Calculated properties

1. TiMnPt2 [I4/mmm]: HSE12s conventional cell volume 121.8 Å³, number of formula units Z 2
2. 1T-Se2V: r²SCAN+D3(BJ) conventional cell volume (3 atoms) 60.96 Å³, volume per atom 20.32 Å³
3. Hf3N4Zr [No. 44]: DFT-LDA conventional cell volume 179.9 Å³, number of formula units Z 2, volume per atom 11.24 Å³
4. HfO4Si [No. 216]: r²SCAN conventional cell volume (24 atoms) 556.6 Å³